Calculated properties

CsPaO3 (R-3) by r2SCAN+rVV10 -> net magnetic moment per f.u. 0.00 μB
tetragonal copper zinc aluminum selenide CuZn2AlSe4 (I-42m) by DFT-HSE06 -> magnetic moment per formula unit 0.00 μB
Pb3O2(SeO4) (P21/m) by r2SCAN+rVV10 -> net magnetic moment 0.00 μB per formula unit
B2 CoTi (Pm-3m) by r2SCAN+rVV10 -> magnetic moment per formula unit 0.89 μB
orthorhombic lithium beryllium aluminum sulfide LiBe3AlS5 (Pna21) by DFT-r2SCAN -> magnetic moment 0.00 μB per formula unit
cubic intermetallic Mn3Ir (Pm-3m) by DFT-PBEsol -> magnetic moment per formula unit 0.84 μB
KVSe2 (R3m) by DFT-PBEsol (remark: another spin order may be lower) -> magnetic moment 2.0 μB per formula unit
Ni8Cu (I4/mmm) by DFT-PBEsol -> total magnetic moment 4.55 μB/formula unit
trigonal Zn3(AsO4)2 (P-3) by DFT-r2SCAN -> total spin moment per formula unit 0.00 μB
monoclinic molybdenum oxide MoO3 (Pm) by r2SCAN+rVV10 -> magnetic moment 0.00 μB/formula unit
ScNbFeAl3 (P-3m1) by DFT-r2SCAN -> total magnetic moment per formula unit 0.85 μB
monoclinic ZrV2S2Se4 (C2/m) by BEEF-vdW (remark: another spin order may be lower) -> total magnetic moment 2.11 μB per formula unit
tetragonal sodium barium rhenium oxide NaBa2ReO6 (I4/m) by DFT-r2SCAN -> net magnetic moment 0.00 μB per formula unit
hexagonal intermetallic Pd5CuHg3 (P63/mcm) by DFT-r2SCAN -> magnetic moment 0.00 μB per formula unit
hexagonal potassium sodium copper telluride KNa2Cu3Te3 (P63/mmc) by r2SCAN+rVV10 -> total magnetic moment 0.00 μB per formula unit
orthorhombic copper nickel fluoride Cu2NiF4 (Imma) by PBE+U (remark: another spin order may be lower) -> magnetic moment 2.08 μB per formula unit
monoclinic barium vanadium oxide BaV2O6 (C2) by r2SCAN+U -> total magnetic moment 0.00 μB per formula unit
orthorhombic intermetallic ScCo2Pt (Fmmm) by DFT-r2SCAN (remark: the magnetic order is undecided) -> magnetic moment 3.65 μB per formula unit
hexagonal NH4F (P63mc) by optB86b-vdW -> magnetic moment 0.00 μB per formula unit
YNi4P2 (P42/mnm) by DFT-r2SCAN -> magnetic moment 0.00 μB per formula unit
Li2TeO4 (P4122) by DFT-HSE06 -> magnetic moment 0.00 μB per formula unit
W2AlSi3 (C2) by DFT-r2SCAN -> total spin moment per formula unit 0.00 μB
orthorhombic calcium cobalt oxide CaCo3O5 (Cmcm) by r2SCAN+U -> total spin moment per formula unit 0.00 μB
rhombohedral copper sulfide CuS (R-3m) by DFT-r2SCAN -> magnetic moment 0.00 μB/formula unit